Calculated properties

compound & space group & experiment & functional & result \\
\hline
Li2Mg3NpS6 & C2/m & - & r²SCAN & energy above the hull (EAH) 0.0 meV atom⁻¹; cohesive energy (E$_{coh}$) 4.24 eV/atom; density ρ 3.84 g/cm3; SOC-corrected formation energy -1.702 eV/atom \\
orthorhombic CsH & Cmcm & CsH (Fm-3m): cohesive energy 82 kcal/mol; CsH (cubic, Fm-3m): density 3.41 g/cm³ & r2SCAN+rVV10 & energy above the hull (EAH) 16 meV atom⁻¹; cohesive energy (E$_{coh}$) 1.84 eV/atom; density ρ 3.94 g/cm3 \\
double perovskite Ba$_{2}$MgWO$_{6}$ & Fm-3m & - & r²SCAN & energy above the hull (EAH) 0.0 meV atom⁻¹; cohesive energy (E$_{coh}$) 6.09 eV/atom; density ρ 7.20 g/cm3; SOC-corrected formation energy -3.004 eV/atom \\
K2PbHgBr6 & R3 & - & r2SCAN+rVV10 & energy above the hull (EAH) 51 meV atom⁻¹; cohesive energy (E$_{coh}$) 2.70 eV/atom; density ρ 4.62 g/cm3; SOC-corrected formation energy -1.208 eV/atom \\
CeMgCl6 & C2/m & - & r2SCAN+rVV10 & energy above the hull (EAH) 53 meV atom⁻¹; cohesive energy (E$_{coh}$) 3.97 eV/atom; density ρ 2.96 g/cm3 \\
MoB2O6 & C2 & - & r²SCAN & energy above the hull (EAH) 71 meV atom⁻¹; cohesive energy (E$_{coh}$) 6.16 eV/atom; density ρ 3.65 g/cm3 \\
monoclinic CaLuAuTe$_{3}$ & P2$_{1}$/m & - & r2SCAN+rVV10 & energy above the hull (EAH) 34 meV atom⁻¹; cohesive energy (E$_{coh}$) 4.29 eV/atom; density ρ 7.74 g/cm3; SOC-corrected formation energy -1.257 eV/atom \\
Ba2TiGe2O8 & P4bm & density 4.89 g/cm³ (fresnoite type, powder, X-ray) & r²SCAN & energy above the hull (EAH) 9 meV atom⁻¹; cohesive energy (E$_{coh}$) 5.71 eV/atom; density ρ 4.80 g/cm3 \\
monoclinic CsK$_{2}$TlCl$_{4}$ & P2/m & - & r2SCAN+rVV10 & energy above the hull (EAH) 32 meV atom⁻¹; cohesive energy (E$_{coh}$) 3.28 eV/atom; density ρ 3.47 g/cm3; SOC-corrected formation energy -1.979 eV/atom \\
Rb2SbBrCl6 & P-1 & - & r2SCAN+rVV10 & energy above the hull (EAH) 62 meV atom⁻¹; cohesive energy (E$_{coh}$) 2.81 eV/atom; density ρ 2.88 g/cm3; SOC-corrected formation energy -1.430 eV/atom \\
Cu5(SeO3)4Cl2 & P21/c & - & r2SCAN+U & energy above the hull (EAH) 0.0 meV atom⁻¹; density ρ 4.32 g/cm3 \\
CrTiVSe4 & Cm & - & r²SCAN & energy above the hull (EAH) 26 meV atom⁻¹; cohesive energy (E$_{coh}$) 4.36 eV/atom; density ρ 5.55 g/cm3 \\
monoclinic Rb$_{2}$Bi$_{2}$NpS$_{6}$ & C2/m & - & r2SCAN+rVV10 & energy above the hull (EAH) 0.0 meV atom⁻¹; cohesive energy (E$_{coh}$) 3.93 eV/atom; density ρ 5.08 g/cm3; SOC-corrected formation energy -1.127 eV/atom \\
monoclinic Sr$_{5}$La$_{6}$Nb$_{4}$O$_{24}$ & C2/c & - & r²SCAN & energy above the hull (EAH) 3 meV atom⁻¹; cohesive energy (E$_{coh}$) 6.64 eV/atom; density ρ 6.00 g/cm3 \\
monoclinic C$_{14}$H$_{16}$N$_{6}$O$_{2}$ & Cc & - & r2SCAN+rVV10 & energy above the hull (EAH) 278 meV atom⁻¹; cohesive energy (E$_{coh}$) 4.79 eV/atom; density ρ 1.41 g/cm3 \\
LiPbTiF6 & Cc & - & r2SCAN+U & energy above the hull (EAH) 9 meV atom⁻¹; density ρ 4.92 g/cm3; SOC-corrected formation energy -3.159 eV/atom \\